First-principles data

[DFT (r2SCAN)] monoclinic Ga2Au2Ni (space group P2_1/m): interband contribution to ε2 at 0.5 eV = 83, interband contribution to ε2 at 0.75 eV = 67, interband contribution to ε2 at 1 eV = 39, interband contribution to ε2 at 1.25 eV = 33, interband contribution to ε2 at 1.5 eV = 28, interband contribution to ε2 at 2 eV = 21
[AM05] monoclinic MoMgPb2O6 (space group C2/m): volume = 12.5 A^3/atom
[r²SCAN+rVV10 with HSE06 band edges] triclinic Na2B12I12 (space group P-1), V_B center, 2i site at (0.31, 0.52, 0.04), in equilibrium with the host's decomposition products: E_f(q = +2, EF = E_VBM) = 3.56 eV, E_f(q = +1, EF = E_VBM) = 3.29 eV, E_f(q = 0, EF = E_VBM) = 3.89 eV, E_f(q = -1, EF = E_VBM) = 5.23 eV, E_f(q = -2, EF = E_VBM) = 8.12 eV, E_f(q = -3, EF = E_VBM) = 11.45 eV
[DFT (r2SCAN)] Sr5Ni2Zn5 (space group C2/m): ħω_p (intraband, unscreened) = 3.32 eV, minimum unscreened plasma energy over polarizations = 2.99 eV, first (lowest) plasmon energy = 7.03 eV, localized surface plasmon resonance quality factor −ε1/ε2 at 633 nm = 0.57, solar absorptance αs (opaque) = 35 %, T_lum (film thickness 10 nm) = 37 %
[r²SCAN+rVV10] Y7IrBr12 (space group R-3): Y–Ir nearest-neighbor distance = 2.66 Å, Y–Br nearest-neighbor distance = 2.81 Å
[hybrid DFT (HSE06)] orthorhombic Ni2NbSi2 (space group Fmmm): volume = 12.7 A^3/atom
[DFT (r2SCAN)] tetragonal BeRh5Sc2B2 (space group P4/mbm): reflectivity (450 nm) = 46 %, reflectivity (550 nm) = 49 %, reflectivity (633 nm) = 49 %, reflectivity (650 nm) = 49 %
[r²SCAN with HSE06 band edges] orthorhombic LiB13C2 (space group Imma), V_Li center, growth conditions most conducive to defect formation: formation energy ΔEf with the Fermi level at the center of the bandgap = -0.43 eV
[DFT (r2SCAN)] trigonal Zn2Pd2Sr3P4 (space group P-3m1): ħω_p (intraband, unscreened) = 3.58 eV, minimum unscreened plasma energy over polarizations = 0.19 eV, first (lowest) plasmon energy = 1.50 eV, interband absorption edge = 0.61 eV, transparency window width above the plasmon energy = 0.00 eV, solar absorptance αs (opaque) = 61 %
[r²SCAN+rVV10 with HSE06 band edges] orthorhombic SnCdAsP (space group I2_12_12_1), H_i center: trap level Et − Ev (+1/0) = 0.74 eV, donor ionization energy (+1/0) = 0.01 eV
[DFT (r2SCAN)] Ac2MgRuO6 (space group Fm-3m): Ru–O nearest-neighbor distance = 1.98 Å, Mg–O nearest-neighbor distance = 2.01 Å, Ac–O nearest-neighbor distance = 2.82 Å
[DFT (r2SCAN)] trigonal V2IrBaO8 (space group P-3): ab-plane effective electron mass = 8.3 m_0
[revTPSS] rhombohedral Sn2CuZnO6 (space group R3): electronic density of states near the Fermi level (within about 0.2 eV) = 0.448 states/eV per atom, spin polarisation near the Fermi level = -99.90 %, maximum site-projected spin moment = 0.637 μB
[DFT (r2SCAN)] orthorhombic Y4LaP5 (space group Immm): (ρλ)_max (worst transport axis) = 153 ×10⁻¹⁶ Ω m²
[r²SCAN+rVV10] monoclinic PtSr2P (space group P2_1/m): electric field gradient Vzz at P = -2.94 ×10²¹ V/m², EFG asymmetry parameter η at the P site = 0.27
[DFT (r2SCAN)] rhombohedral TlHF2 (space group R-3m), +1% uniaxial deformation along [0001]: frequency of the lowest Γ-point optical mode (negative values denote imaginary frequencies) = 50.75 1/cm, relative permittivity εr (electronic contribution, averaged over directions) = 2.377, static refractive index n(0) averaged over directions = 1.542, birefringence n∥ − n⊥ relative to the optic axis = -0.021
[DFT (r2SCAN)] alpha-ZnP2O6 (space group C2/c), (010) surface, ending in 2 O over Zn: height of occupied surface states above the valence-band maximum (VBM) = 0.83 eV, energy separation of unfilled surface states below the conduction-band bottom = 0.26 eV, direction-averaged surface stress (tensile positive) = 0.0 N/m
[DFT (r2SCAN)] orthorhombic Ga2AlCo4Ge (space group Pmmm): volume = 11.6 A^3/atom
[DFT (r2SCAN)] cubic ordered Cu3I0.5Br0.5O4 (space group Fm-3m): energy above the hull (EAH) = 6 meV/atom, crystal binding energy relative to isolated atoms = 3.67 eV per atom, calculated density = 6.01 g cm⁻³, formation enthalpy with spin-orbit coupling = -0.625 eV per atom
[r²SCAN+rVV10] TiP2Se6 (space group Fdd2): valence-band separation Ev1 − Ev2 = 0.17 eV
[DFT (r2SCAN)] rhombohedral ordered AgThNTe0.5Se0.5 (space group R3m), (10-17) surface (remark: may be polar): γ_surf = 0.59 J m-2
[r²SCAN with HSE06 band edges] Lu2O3 (space group Ia-3), O vacancy: ZPL position for hole capture by a center of charge +1 = 2.79 eV, average phonon energy for hole capture in charge state +1 = 43 meV
[r²SCAN+rVV10] tetragonal Bi2NiCoZr2 (space group P-4m2): volume = 19.7 A^3/atom
[DFT (r2SCAN)] tetragonal CuRh2Y3 (space group P4/mmm): Y–Rh nearest-neighbor distance = 2.95 Å, Y–Cu nearest-neighbor distance = 3.00 Å
[DFT (r2SCAN)] monoclinic Ir2La5O12 (space group C2/m): elastic constant C44 = 43.8 GPa, elastic constant C55 = 52.5 GPa, elastic constant C66 = 50.7 GPa, elastic constant C15 = 15.5 GPa, elastic constant C25 = 1.2 GPa, elastic constant C35 = 2.4 GPa
[hybrid DFT (HSE06)] trigonal ordered Ba0.5Sr0.5AgSb (space group P-3m1): computed smallest valence-to-conduction band separation at the same k-point = 1.05 eV, computed electronic band gap Eg with SOC included = 0.27 eV, computed min. direct gap (incl. SOC) = 0.87 eV
[hybrid DFT (HSE06)] tetragonal SnGeC5Si (space group I-4): volume = 10.5 A^3/atom
[r²SCAN+rVV10] monoclinic Y5SiSe5 (space group C2/m): interband contribution to ε2 at 0.5 eV = 2.1, interband contribution to ε2 at 0.75 eV = 0.76, interband contribution to ε2 at 1 eV = 2.6, interband contribution to ε2 at 1.25 eV = 1.9, interband contribution to ε2 at 1.5 eV = 3.1, interband contribution to ε2 at 2 eV = 5.4
[DFT (r2SCAN)] full-Heusler SnNi2Sc: r2SCAN resistivity of a square wire of width 8 nm at 300 K = 54.4 μΩ·cm
[r²SCAN+rVV10] Zn3Bi4Sb2 (space group P-1): calculated density = 8.54 g cm⁻³, crystal binding energy relative to isolated atoms = 2.19 eV per atom, DOS at EF = 0.265 per eV per atom
[DFT (r2SCAN)] CuAu-ordered Ga0.5Al0.5As: band gap energy Eg at T = 300 K (r2SCAN) = 1.33 eV
[DFT (r2SCAN)] tetragonal Cu4HfSi2 (space group P4_2/mnm): per-atom electron population of the occupied Hf(5d) states = 3.3, hafnium 5d band centre (filled states only, Fermi level at zero) = -2.75 eV, per-atom electron population of the occupied Cu(3d) states = 9.7, copper 3d band centre (filled states only, Fermi level at zero) = -3.87 eV, per-atom electron population of the occupied Si(3p) states = 3.4, silicon 3p band centre (filled states only, Fermi level at zero) = -4.07 eV